First-principles data

r²SCAN run on Ga₃Ru₄Ti₂ (P3̄m1) finished: energy above hull = 53 meV/atom, cohesive energy = 5.38 eV/atom, states at Fermi level = 0.24 per eV per atom, unenhanced Sommerfeld coefficient = 5.22 mJ/(mol K²), density = 9.32 g/cm³
r2SCAN+rVV10 run on V₂CoAg₂Te₆ (C2/m) finished: energy above hull = 132 meV/atom, cohesive energy = 3.51 eV/atom, states at Fermi level = 0.31 per eV per atom, unenhanced Sommerfeld coefficient = 8.0 mJ/(mol K²), density = 6.65 g/cm³, formation energy with spin-orbit coupling = -0.213 eV/atom
r²SCAN run on Ag₃Cu₅ (P4/mmm) finished: energy above hull = 54 meV/atom, cohesive energy = 3.46 eV/atom, states at Fermi level = 0.29 per eV per atom, unenhanced Sommerfeld coefficient = 5.44 mJ/(mol K²), density = 9.75 g/cm³
PBEsol+DMFT run on GaNb₄C₂P (P6̄m2) finished: electronic heat capacity coefficient γ = 7.688 mJ/(mol K²)
PBEsol+DMFT run on Y3Co2Zn (P4/mmm), (110) surface, 4.7 Å film finished: electronic heat capacity coefficient γ = 20.052 mJ/(mol K²)
PET-OMAD-S (machine-learned potential) run on LiSr (P4/mmm) finished: mean linear thermal expansion coefficient at 300 K = 29.02 10⁻⁶/K, mean Grüneisen parameter at 300 K = 0.970, heat capacity at constant pressure at 300 K = 49.10 J/(mol K), entropy at 298.15 K = 83.02 J/(mol K)
r²SCAN run on Au₂PdMg₃Y₃ (P6̄2m) finished: energy above hull = 1 meV/atom, cohesive energy = 3.88 eV/atom, states at Fermi level = 0.81 per eV per atom, unenhanced Sommerfeld coefficient = 17.10 mJ/(mol K²), density = 6.94 g/cm³, formation energy with spin-orbit coupling = -0.743 eV/atom
r²SCAN run on La2Ni4In3 (Cmce) finished: energy above hull = 65 meV/atom, cohesive energy = 4.12 eV/atom, states at Fermi level = 0.63 per eV per atom, unenhanced Sommerfeld coefficient = 13.41 mJ/(mol K²), density = 8.22 g/cm³
r²SCAN run on CsBr (R3m) finished: entropy at 298.15 K = 116.50 J/(mol K) [measured: CsBr (cubic, Pm-3m): standard entropy 117 J/(mol K)]
r2SCAN+rVV10 run on CdMgTeSe (R3m) finished: isochoric heat capacity (50 K) = 40.0 J/(mol K), isochoric heat capacity (100 K) = 70.0 J/(mol K), isochoric heat capacity (200 K) = 90.0 J/(mol K), isochoric heat capacity (298 K) = 95.2 J/(mol K), isochoric heat capacity (600 K) = 98.4 J/(mol K), isochoric heat capacity (1000 K) = 99.2 J/(mol K)
r²SCAN run on Ni₂La₃Si₃ (Cmcm) finished: energy above hull = 53 meV/atom, cohesive energy = 5.11 eV/atom, states at Fermi level = 0.50 per eV per atom, unenhanced Sommerfeld coefficient = 9.36 mJ/(mol K²), density = 6.07 g/cm³
r²SCAN run on PdCu2Au3In3 (P-62m) finished: energy above hull = 106 meV/atom, cohesive energy = 3.42 eV/atom, states at Fermi level = 0.36 per eV per atom, unenhanced Sommerfeld coefficient = 7.56 mJ/(mol K²), density = 12.48 g/cm³, formation energy with spin-orbit coupling = -0.164 eV/atom